Computed values

Within r²SCAN, MnIn2Ti2S6 (C2/m) is found to have an average volume of manganese atoms by Bader partitioning of 11.0 Å3, an average volume of indium atoms by Bader partitioning of 25.0 Å3, an average volume of titanium atoms by Bader partitioning of 9.1 Å3 and an average volume of sulfur atoms by Bader partitioning of 25.9 Å3.